Calculated properties

Compound; Space group; Theory; g(EF) [per eV per atom]
YRh2Ir; R-3m; r²SCAN; 0.91
Li2Mg3Au2Cd; P-4m2; r²SCAN; 0.30
La6Co2Al; Immm; r²SCAN; 0.88
Rh5SnGe; P4/mmm; r²SCAN; 0.78
Mg₃Zr₁₂Zn; P4/mmm, #123; r²SCAN; 0.90
Co₅Si; P4/mmm, #123; r²SCAN; 0.60
Ba₅In₅O₁₂; P1̄, #2; r²SCAN; 0.077
Ni5Ru; Cmmm; r²SCAN; 0.83
Pd₈Au₂P; Immm, #71; r²SCAN; 0.39
V5Te8; C2/m; r2SCAN+rVV10; 0.39
ScMg₁₄Zr; P4/mmm, #123; r²SCAN; 0.54
W₅NiIr₆; Immm, #71; r²SCAN; 0.53
CeNiSi₂; Cmcm, #63; r²SCAN; 0.94
U6Fe16Si7C; Fm-3m; r²SCAN; 0.87
Np₂Sb; P6₃/mmc, #194; r²SCAN; 1.47
NbPdS₂; P6₃/mmc, #194; r²SCAN; 0.45
SrPtZnGe2; I-4m2; r²SCAN; 0.33
NiRhAs; Pnma, #62; r²SCAN; 0.26
Mn3Rh3Pt2; Cmmm; r²SCAN; 0.71
NdRuSi2; P21/m; r²SCAN; 0.39
SrIr2Zn2; I4/mmm; r²SCAN; 0.22
Sr2Pd4In3Ga; P-4m2; r²SCAN; 0.47
Dy3Cu4Si4; Immm; r²SCAN; 0.20
LaPtAl₄Ge₂; R3̄m, #166; r²SCAN; 0.18